First-principles data

Ni4P2Ta (P4_2/mnm) was studied in MACE-MPA-0 (machine-learned potential), where its unit cell volume (Z = 2) equals 166.3 Å³.
Mo2O36Sc18W (P-3) was studied in r2SCANh, where its unit cell volume equals 640.7 Å³ and its number of atoms in the cell equals 57.
HfN2Zr2 (Immm) was studied in r2SCAN+SOC, where its unit cell volume equals 143.9 Å³, its number of formula units Z equals 2 and its volume per atom equals 14.39 Å³.
Within r2SCANh, Li22Mg5Mn4N18 (P1) is found to have a unit cell volume (49 atoms) of 483.6 Å³.
Within DFT (LDA), Fe3Ni (Cmmm) is found to have a unit-cell volume (8 atoms) of 82.96 Å³ and a volume per atom of 10.37 Å³.
ClReTh (P-3m1) was studied in r2SCAN+rVV10, where its unit cell volume (6 atoms) equals 158.3 Å³.
Within GFN1-xTB (tight binding), CoNiSi4 (P4/mmm) is found to have a conventional cell volume (Z = 1) of 84.98 Å³.
TiSi3O8 (C222) was studied in rigid-ion Morse (force field) (remark: doubtful: it relaxed to a cell whose proportions differ from the given one's by over 8%), where its volume of the conventional unit cell (24 atoms) equals 230.7 Å³ and its volume per atom equals 9.613 Å³.
GaAlB2P4 (Cm) was studied in DFT (r2SCAN), where its unit-cell volume equals 250.6 Å³ and its number of formula units Z equals 2.
Ag2S6TeV3 (P-62m) was studied in vdW-DF-cx, where its unit cell volume equals 209.4 Å³ and its number of formula units Z equals 1.
Within DFT (r2SCAN), Al3S4 (C2/m) is found to have a conventional cell volume of 246.1 Å³, a number of atoms in the cell of 14 and a volume per atom of 17.58 Å³.
Br2Cr2I7Rb4 (Cmm2) was studied in r2SCAN+U, where its conventional cell volume (Z = 2) equals 1340 Å³.
Within DFT (r2SCAN), LaRhSn (P-62m) is found to have a unit cell volume of 207.3 Å³, a number of atoms in the cell of 9 and a volume per atom of 23.03 Å³.
Si2TaZr (P4/mmm) was studied in DFT (r2SCAN), where its conventional cell volume (4 atoms) equals 72.51 Å³ and its volume per atom equals 18.13 Å³.
HgSeTe4Zn4 (P1) was studied in Stillinger-Weber (force field), where its unit cell volume equals 281.7 Å³, its number of formula units Z equals 1 and its volume per atom equals 28.17 Å³.
CsI3Ni (P6_3/mmc) was studied in DFT-PBEsol (remark: not the ground state), where its unit cell volume equals 358.1 Å³ and its number of formula units Z equals 2.
Within DFT (r2SCAN), HfIn2MgO6 (R-3) is found to have a cell volume (hexagonal axes) of 371.0 Å³, a number of formula units Z of 3 and a volume per atom of 12.37 Å³.
Within DFT-PBEsol, AlC4Cs2GaO12 (P-1) is found to have a volume of the unit cell of 265.8 Å³ and a number of formula units Z of 1.
Within DFT (LDA), MgCd3Se2S2 (Cmm2) is found to have a conventional cell volume of 398.8 Å³ and a number of formula units Z of 2.
CuPt-ordered AlAs2Ga was studied in HSEsol, where its volume of the unit cell (hexagonal axes) equals 268.9 Å³ and its number of atoms in the cell equals 12.
Within DFT (r2SCAN), Au2Gd3In3Pd4 (I4/mmm) is found to have a unit cell volume of 485.5 Å³ and a number of atoms in the cell of 24.
ScAlCO (P63mc) was studied in DFT-PBEsol, where its volume of the conventional unit cell equals 92.15 Å³ and its number of formula units Z equals 2.
Within MACE-MPA-0 (machine-learned potential), C2WZr (P-6m2) is found to have a volume of the unit cell of 44.96 Å³ and a number of formula units Z of 1.
Within PET-MAD-S 1.6 (machine-learned potential), Ge3Zr5 (P6_3/mcm) is found to have a unit cell volume of 318.7 Å³ and a number of atoms in the cell of 16.